First-principles data

We ran DFT (PBEsol) on trigonal ordered Cd₀.₂₅Zn₀.₇₅S₀.₇₅Te₀.₂₅ [P3m1] and found that its cell volume V is 181.3 Å³ and its number of atoms in the cell is 8.
When tetragonal barium copper tin germanide BaCuSn₂Ge [I4mm] is calculated with DFT (r2SCAN), the cell volume (Z = 2) is 248.0 Å³ and the volume per atom is 24.80 Å³.
When Fe3Si [Pm-3m] is calculated with DFT (PBEsol), the cell volume is 44.32 Å³ and the number of atoms in the cell is 4.
When monoclinic mercury sulfide Hg₃S₂ [C2/m] is calculated with HSE06+D3, the cell volume V is 239.7 Å³ and the number of atoms in the cell is 10.
We ran DFT (r2SCAN) on CrCo3Ni [Cm] (remark: doubtful) and found that its unit cell volume (Z = 2) is 110.7 Å³.
When GaBr2I [C2/m] is calculated with rVV10, the cell volume V is 269.8 Å³, the number of formula units Z is 2 and the volume per atom is 33.72 Å³.
When trigonal BaPtGeH [P3m1] is calculated with DFT (r2SCAN), the unit cell volume (Z = 1) is 84.24 Å³ and the volume per atom is 21.06 Å³.
We ran DFT (r2SCAN) on orthorhombic ordered ZrGe₀.₅Si₁.₅ [C222₁] and found that its volume of the unit cell is 407.0 Å³ and its number of atoms in the cell is 24.
When rhombohedral Ga₇P₆As [R3m] is calculated with PET-OMAD-S (machine-learned potential), the conventional cell volume (hexagonal axes, Z = 3) is 859.4 Å³.
We ran DFT (r2SCAN) on hexagonal intermetallic ScPdSn [P-62c] and found that its volume of the conventional unit cell is 349.4 Å³, its number of atoms in the cell is 18 and its volume per atom is 19.41 Å³.
We ran PBEsol+D3(BJ) on orthorhombic InGaNSb [Pmm2] and found that its unit cell volume is 80.31 Å³, its number of formula units Z is 1 and its volume per atom is 20.08 Å³.
We ran DFT (r2SCAN) on tetragonal titanium aluminum carbide Ti₈AlC₄ [I4/m] and found that its volume of the unit cell is 349.2 Å³ and its number of atoms in the cell is 26.
We ran r²SCAN+rVV10 on monoclinic HgSH [P2₁/c] and found that its unit-cell volume (12 atoms) is 236.3 Å³.
When trigonal Pb₃Si₃CGe₅ [P3m1] is calculated with DFT (LDA), the volume of the unit cell is 279.4 Å³ and the number of atoms in the cell is 12.
We ran revTPSS on hexagonal Mo₂BP [P6₃/mmc] and found that its unit cell volume (Z = 2) is 101.6 Å³.
When tetragonal strontium manganese tin oxide Sr₄MnSnO₈ [P4/mmm] is calculated with r²SCAN+U, the unit cell volume (14 atoms) is 194.3 Å³.